Simulation summary

Within r2SCAN+rVV10, an AgInS2(101) (I-42d)/WSe2(0001) (P63/mmc) stack is found to have a separation work of 0.27 J m-2, a minimum interfacial distance of 3.10 Å and a dipole-induced potential shift at the interface of 0.29 eV.

Within r2SCAN+rVV10, Pnma PtSi(100) on I4/mcm Co2B(110) is found to have a separation work of 4.74 J m-2, a minimum interfacial distance of 2.20 Å and a contact potential Vc of -0.05 eV.

a LiTa3O8(010) (C2/c)/Cs2HgO2(001) (I4/mmm) stack was studied in r2SCAN+rVV10, where its separation work equals 0.25 J m-2, its minimum interfacial distance equals 3.04 Å and its dipole-induced potential shift at the interface equals 1.84 eV.

Within r2SCAN+rVV10, a NdMg2(111) (Fd-3m)/WSi2(110) (I4/mmm) stack is found to have a separation work of 2.90 J m-2, a minimum interfacial distance of 2.66 Å and a contact potential Vc of -1.01 eV.

an Ag3AsS4(010) (Pmn21)/AlP(111)A (F-43m) stack was studied in r2SCAN+rVV10, where its separation work equals 1.15 J m-2, its minimum interfacial distance equals 2.32 Å and its dipole-induced potential shift at the interface equals 0.62 eV.

Within r2SCAN+rVV10, Pnma NiSi(001) on Pnma SrIn2O4(001) (remark: this method failed a lab check: work of separation) is found to have a separation work of 2.33 J m-2.

a film of In(101) on W-terminated WC(0001) (tungsten carbide type) was studied in r2SCAN+rVV10, where its ideal work of separation (W_sep) equals 2.85 J m-2, its effective work of adhesion min(W_sep, 2γ_metal) equals 1.03 J m-2, its Young–Dupré contact angle equals 0 ° and its interface distance d_int equals 2.44 Å.

a Ni3Sn4(20-1) (C2/m)/ZrPtGe(001) (Pnma) stack, lattice match 2 was studied in r2SCAN+rVV10, where its separation work equals 2.61 J m-2, its minimum interfacial distance equals 2.36 Å and its contact potential Vc equals -0.103 eV.

Within r2SCAN+rVV10, a NdB6(111) (Pm-3m)/WC(11-20) (P-6m2) stack is found to have a separation work of 3.38 J m-2, a minimum interfacial distance of 1.65 Å and a contact potential Vc of -0.64 eV.

Within r2SCAN+rVV10, a CsCl(100) (Pm-3m)/BaCu2O2(001) (I41/amd) stack is found to have a separation work of 0.610 J m-2, a minimum interfacial distance of 2.10 Å and a dipole-induced potential shift at the interface of -2.28 eV.

Within r2SCAN+rVV10, a ThN(100) (Fm-3m)/BAsO4(100) (I-4) stack (remark: this method failed a lab check: work of separation) is found to have a separation work of 3.02 J m-2.

Within r2SCAN+rVV10, a film of Os(0001) on Mo2C(110) (ζ-Fe2N type) is found to have an ideal work of separation (W_sep) of 4.94 J m-2, an effective work of adhesion min(W_sep, 2γ_metal) of 4.94 J m-2, a Young–Dupré contact angle of 69 ° and an interface distance d_int of 1.83 Å.

Within r2SCAN+rVV10, a Ba2BiSbO6(10-14) (R-3)/InGaSb2(112) (P-4m2) [zincblende (110)] stack is found to have a separation work of 0.97 J m-2, a minimum interfacial distance of 1.85 Å and a dipole-induced potential shift at the interface of -0.46 eV.

a film of Cu(001) on Ga-terminated Ti2GaC(0001) (211 MAX type) was studied in r2SCAN+rVV10, where its ideal work of separation (W_sep) equals 3.23 J m-2, its effective work of adhesion min(W_sep, 2γ_metal) equals 3.23 J m-2, its Young–Dupré contact angle equals 53 ° and its interface distance d_int equals 1.87 Å.

V(110) on HfO2(210) (polar orthorhombic hafnia structure) was studied in r2SCAN+rVV10 (remark: this method failed a lab check: a work of adhesion's change between two substrates), where its ideal work of separation (W_sep) equals 2.16 J m-2, its effective work of adhesion min(W_sep, 2γ_metal) equals 2.16 J m-2 and its Young–Dupré contact angle equals 105 °.

a TiSi2(111) (Fddd)/V5Si3(100) (I4/mcm) stack was studied in r2SCAN+rVV10, where its separation work equals 4.16 J m-2, its minimum interfacial distance equals 2.35 Å and its contact potential Vc equals 0.809 eV.

a CsH(100) (Fm-3m)/K2S3(110) (Cmc21) stack was studied in r2SCAN+rVV10, where its separation work equals 0.208 J m-2, its minimum interfacial distance equals 2.73 Å and its dipole-induced potential shift at the interface equals -0.174 eV.

an Y2O3(110) (Ia-3)/CaCN2(01-12) (R-3m) stack was studied in r2SCAN+rVV10, where its separation work equals 1.53 J m-2, its minimum interfacial distance equals 2.32 Å and its dipole-induced potential shift at the interface equals -1.00 eV.

Within r2SCAN+rVV10, I4/mmm WSi2(001) on P63mc GaN(10-10) (remark: this method failed a lab check: work of separation) is found to have a separation work of 2.92 J m-2.

a Ni3P(110) (I-4)/GeTe(11-20) (R3m) stack was studied in r2SCAN+rVV10 (remark: this method failed a lab check: work of separation), where its separation work equals 1.45 J m-2.

Within r2SCAN+rVV10, a TiAl(110) (P4/mmm)/InSe(0001) (P63/mmc) stack (remark: this method failed a lab check: work of separation) is found to have a separation work of 1.18 J m-2.

a Ba3In2O6(001) (I4/mmm)/CaMg2As2(10-11) (P-3m1) stack was studied in r2SCAN+rVV10, where its separation work equals 1.16 J m-2, its minimum interfacial distance equals 1.96 Å and its dipole-induced potential shift at the interface equals -1.34 eV.

Cmcm ZrSi2(010) on Im-3m Ta(100) was studied in r2SCAN+rVV10, where its separation work equals 4.53 J m-2, its minimum interfacial distance equals 2.47 Å and its contact potential Vc equals 1.35 eV.

Within r2SCAN+rVV10, a GaP(110) (F-43m)/BiVO4(010) (Pbcn) stack is found to have a separation work of 0.47 J m-2, a minimum interfacial distance of 1.94 Å and a dipole-induced potential shift at the interface of 0.29 eV.